Calculated properties

formula; space group; theory; unit cell volume [Å³]; number of formula units Z
La3PBr3; No. 214; DFT-r2SCAN; 1766; 8
Al8SbAs7; F-43m; r²SCAN+rVV10; 1503; 4